Calculated properties

| compound | symmetry | theory | remark | net moment [μB/formula unit] |
|---|---|---|---|---|
| BaGaSn | P63/mmc | GGA-PBEsol | - | 0.00 |
| Mg$_3$Rh$_4$Al | P4/mmm, no. 123 | r²SCAN | - | 0.00 |
| NaOsO$_3$ | Pnma, no. 62 | r²SCAN | - | 0.00 |
| NaInBr2 | R-3m | r2SCAN+rVV10 | - | 0.00 |
| Fe$_4$PbSi$_3$ | R3, no. 146 | GGA-PBEsol | another spin order may be lower | 4.02 |
| Ba$_3$SnSi$_2$O$_8$ | P-3m1, no. 164 | r²SCAN | - | 0.00 |
| Heusler GdPd$_2$In | - | GGA-PBEsol | other calculations of this phase find no net moment | 7.16 |
| RhIrTe$_4$ | P-3m1, no. 164 | r²SCAN | - | 0.00 |
| γ-Ni$_{31}$Si$_{12}$ | - | r2SCAN+D3 | - | 0.00 |
| potassium auride | P6$_3$/mmc, no. 194 | r²SCAN | - | 0.00 |
| SnGeTe2 | Pm | r2SCAN+rVV10 | - | 0.00 |
| As1 Br5 Mn4 | #82 | r2SCAN+U+rVV10 | - | 0.00 |